First-principles data

Calculations on Ni3SO6 (space group R3) with r2SCAN+rVV10 (remark: not the ground state) yield a cell volume V (hexagonal axes) of 269.6 Å³ and a number of formula units Z of 3.

Calculations on HfSiC2 (space group P3m1) with PET-OMat-S (machine-learned potential) yield a volume of the conventional unit cell (12 atoms) of 159.2 Å³.

With r2SCAN meta-GGA, we obtain for Mo a unit cell volume (2 atoms) of 31.41 Å³.

Calculations on RbSc(SeO3)2 (space group P63mc) with AM05 yield a volume of the conventional unit cell of 347.6 Å³, a number of formula units Z of 2 and a volume per atom of 17.38 Å³.

With r2SCAN meta-GGA, we obtain for ZrO2 (space group P42/nmc) a volume of the unit cell of 67.74 Å³, a number of formula units Z of 2 and a volume per atom of 11.29 Å³.

With MACE-MPA-0 (machine-learned potential), we obtain for BaCaRu2O6 (space group Pmn21) a unit cell volume of 253.6 Å³, a number of formula units Z of 2 and a volume per atom of 12.68 Å³.

With DFT (PBEsol), we obtain for PtGaAl4 (space group I41/amd) a volume of the unit cell (24 atoms) of 420.5 Å³ and a volume per atom of 17.52 Å³.

With r2SCAN meta-GGA, we obtain for Fe4Ir (space group I4/m) a volume of the unit cell of 124.6 Å³, a number of atoms in the cell of 10 and a volume per atom of 12.46 Å³.